DFT results

r2SCAN + spin-orbit coupling run on zinc azide (C2), hole transport finished: thermoelectric power at 600 K and a carrier density of 1e+18 cm⁻³ = 724 μV/K, thermoelectric power at 600 K and a carrier density of 1e+19 cm⁻³ = 526 μV/K, thermoelectric power at 600 K and a carrier density of 1e+20 cm⁻³ = 332 μV/K, thermoelectric power at 600 K and a carrier density of 1e+21 cm⁻³ = 162 μV/K
r2SCAN + spin-orbit coupling run on lüneburgite (Mg3[BPO4(OH)3]2·6H2O), conduction electrons finished: thermoelectric power at 600 K and a carrier density of 1e+18 cm⁻³ = -500 μV/K, thermoelectric power at 600 K and a carrier density of 1e+19 cm⁻³ = -304 μV/K, thermoelectric power at 600 K and a carrier density of 1e+20 cm⁻³ = -128 μV/K
HSE06 + spin-orbit coupling run on spinel Y2MgS4, hole transport finished: thermoelectric power at 600 K and a carrier density of 1e+18 cm⁻³ = 696 μV/K, thermoelectric power at 600 K and a carrier density of 1e+19 cm⁻³ = 498 μV/K, thermoelectric power at 600 K and a carrier density of 1e+20 cm⁻³ = 305 μV/K, thermoelectric power at 600 K and a carrier density of 1e+21 cm⁻³ = 140 μV/K
HSE06 + spin-orbit coupling run on cubic cesium potassium antimonide, conduction electrons finished: thermoelectric power at 600 K and a carrier density of 1e+18 cm⁻³ = -398 μV/K, thermoelectric power at 600 K and a carrier density of 1e+19 cm⁻³ = -227 μV/K, thermoelectric power at 600 K and a carrier density of 1e+20 cm⁻³ = -140 μV/K
r2SCAN + spin-orbit coupling run on Ga2Al2As2O9 (Pbam), conduction electrons finished: thermoelectric power at 600 K and a carrier density of 1e+18 cm⁻³ = -563 μV/K, thermoelectric power at 600 K and a carrier density of 1e+19 cm⁻³ = -366 μV/K, thermoelectric power at 600 K and a carrier density of 1e+20 cm⁻³ = -180 μV/K, thermoelectric power at 600 K and a carrier density of 1e+21 cm⁻³ = -52 μV/K
HSE06 + spin-orbit coupling run on Ba2ScTaS6 (P21/c), holes finished: thermoelectric power at 600 K and a carrier density of 1e+18 cm⁻³ = 741 μV/K, thermoelectric power at 600 K and a carrier density of 1e+19 cm⁻³ = 543 μV/K, thermoelectric power at 600 K and a carrier density of 1e+20 cm⁻³ = 349 μV/K, thermoelectric power at 600 K and a carrier density of 1e+21 cm⁻³ = 171 μV/K
HSE06 + spin-orbit coupling run on CaMg2(SO4)3 (P6_3/m), conduction electrons finished: thermoelectric power at 600 K and a carrier density of 1e+18 cm⁻³ = -524 μV/K, thermoelectric power at 600 K and a carrier density of 1e+19 cm⁻³ = -327 μV/K, thermoelectric power at 600 K and a carrier density of 1e+20 cm⁻³ = -148 μV/K, thermoelectric power at 600 K and a carrier density of 1e+21 cm⁻³ = -31 μV/K
HSE06 + spin-orbit coupling run on LaYO2(O2) (Cm), conduction electrons finished: thermoelectric power at 600 K and a carrier density of 1e+18 cm⁻³ = -737 μV/K, thermoelectric power at 600 K and a carrier density of 1e+19 cm⁻³ = -539 μV/K, thermoelectric power at 600 K and a carrier density of 1e+20 cm⁻³ = -346 μV/K, thermoelectric power at 600 K and a carrier density of 1e+21 cm⁻³ = -174 μV/K
HSE06 + spin-orbit coupling run on alpha'-Sr2SiO4 (Pnma), electrons finished: thermoelectric power at 600 K and a carrier density of 1e+18 cm⁻³ = -476 μV/K, thermoelectric power at 600 K and a carrier density of 1e+19 cm⁻³ = -281 μV/K, thermoelectric power at 600 K and a carrier density of 1e+20 cm⁻³ = -111 μV/K
r2SCAN + spin-orbit coupling run on Ta3B2 (P4/mbm), conduction electrons (remark: The undoped crystal's own electrons and holes change the coefficient by 10 μV/K or more up to 10²¹ per cm³ at 300 K, up to 10²¹ at 600 K and up to 10²¹ at 900 K, and the second set's often at heavier doping and lower temperature too. Those values, of which some even have their sign reversed, hang on the overlap, and on giving electrons and holes the same relaxation time. r2SCAN can close a real gap) finished: thermoelectric power at 600 K and a carrier density of 1e+18 cm⁻³ = 10 μV/K, thermoelectric power at 600 K and a carrier density of 1e+19 cm⁻³ = 10 μV/K, thermoelectric power at 600 K and a carrier density of 1e+20 cm⁻³ = 10 μV/K, thermoelectric power at 600 K and a carrier density of 1e+21 cm⁻³ = 12 μV/K
r2SCAN + spin-orbit coupling run on BaAg2GeSe2S2 (C2), holes (remark: The undoped crystal's own electrons and holes change the coefficient by 10 μV/K or more up to 10¹⁸ per cm³ at 900 K, and the second set's often at heavier doping and lower temperature too. Those values hang on the gap, and on giving electrons and holes the same relaxation time. r2SCAN usually makes a gap too narrow. HSE06 gives these bands a gap of 1.29 eV) finished: thermoelectric power at 600 K and a carrier density of 1e+18 cm⁻³ = 481 μV/K, thermoelectric power at 600 K and a carrier density of 1e+19 cm⁻³ = 286 μV/K, thermoelectric power at 600 K and a carrier density of 1e+20 cm⁻³ = 117 μV/K
r2SCAN + spin-orbit coupling run on tetragonal thallium indium ditelluride (I4/mcm), conduction electrons (remark: The undoped crystal's own electrons and holes change the coefficient by 10 μV/K or more up to 10¹⁹ per cm³ at 900 K, and the second set's often at heavier doping and lower temperature too. Those values hang on the gap, and on giving electrons and holes the same relaxation time. r2SCAN usually makes a gap too narrow. HSE06 gives these bands a gap of 0.84 eV) finished: thermoelectric power at 600 K and a carrier density of 1e+18 cm⁻³ = -549 μV/K, thermoelectric power at 600 K and a carrier density of 1e+19 cm⁻³ = -359 μV/K, thermoelectric power at 600 K and a carrier density of 1e+20 cm⁻³ = -188 μV/K, thermoelectric power at 600 K and a carrier density of 1e+21 cm⁻³ = -69 μV/K